Computed values

WP3O9 (space group Cc, monoclinic) | r2SCAN+U | mean spins with what they induce (W): 3 μB
zinc-blende MnTe | r2SCAN meta-GGA | mean spins with what they induce (Mn): 4.8 μB
CrNa3H7 (space group Cm, monoclinic) | r2SCAN meta-GGA | mean spins with what they induce (Cr): 2 μB
MoHfSr2O6 (space group P21/c, monoclinic) | r2SCAN+U | mean spins with what they induce (Mo): 2 μB